Simulation summary

N5Ti2V2Zr (#8) / PET-OMat-S (machine-learned potential) / cell volume (20 atoms) 198.5 Å³ / volume per atom 9.925 Å³
Ba2CuSe3 (#71) / r2SCAN meta-GGA / cell volume 363.7 Å³ / number of formula units Z 2
YBi2MnO8 (C2/m) / r2SCAN meta-GGA / cell volume (Z = 4) 673.4 Å³
Cl7CsK2Sr2 (#12) / r2SCAN+rVV10 / cell volume (Z = 2) 842.6 Å³
HgGaTe2 (I4/mcm) / MS-PBEl / cell volume (16 atoms) 462.0 Å³
lacunar spinel AlS8V4 (#216) / PBE+D3 / cell volume (Z = 4) 863.7 Å³ / volume per atom 16.61 Å³
Hf3O8V (#166) / r2SCAN meta-GGA / cell volume (hexagonal axes) 366.3 Å³ / number of atoms in the cell 36 / volume per atom 10.18 Å³
AuCu16O32Y7 (#1) / HSE06 hybrid DFT / cell volume (56 atoms) 615.4 Å³
AgCuSnY2 (#6) / r2SCAN meta-GGA / cell volume 112.6 Å³ / number of atoms in the cell 5
O6PbSr2Zr (#146) / r2SCAN meta-GGA (remark: doubtful) / cell volume (hexagonal axes, Z = 3) 429.7 Å³
cerium(III) bromide (#176) / MS0 / cell volume 250.0 Å³ / number of atoms in the cell 8 / volume per atom 31.25 Å³
FMg6NSiSn (#216) / r2SCAN meta-GGA / cell volume 656.0 Å³ / number of formula units Z 4 / volume per atom 16.40 Å³
monoclinic wolframite-type copper(II) tungstate / r2SCAN meta-GGA (remark: not the ground state) / cell volume 130.3 Å³ / number of atoms in the cell 12
Ti6Nb3FeCo2 (Cmmm) / DFT (PBEsol) / cell volume 354.6 Å³ / number of formula units Z 2
MgRh4Y (#216) / PET-OMAD-S (machine-learned potential) / cell volume 393.8 Å³ / number of formula units Z 4
AuCs2F6K (#225) / DFT (PBEsol) / cell volume (40 atoms) 788.9 Å³
AlPdTi (#194) / EAM (force field) / cell volume 102.0 Å³ / number of atoms in the cell 6
MoRhAg (Imm2) / r2SCAN-L / cell volume (Z = 2) 92.84 Å³ / volume per atom 15.47 Å³
AsInS2 (#187) / DFT (PBE) / cell volume 96.80 Å³ / number of formula units Z 1
Bi2Mg6NP (#225) / r2SCAN meta-GGA / cell volume 797.6 Å³ / number of formula units Z 4 / volume per atom 19.94 Å³
YIrGe2 (Cmcm) / PET-OMAD-S (machine-learned potential) / cell volume (Z = 4) 304.5 Å³
SeTeZn2 (#156) / PBE+U / cell volume 104.8 Å³ / number of formula units Z 1
IrSbZr (#216) / DFT (PBEsol) / cell volume (Z = 4) 248.8 Å³
rock salt magnesium selenide (#225) / vdW-DF3-opt1 / cell volume (8 atoms) 160.5 Å³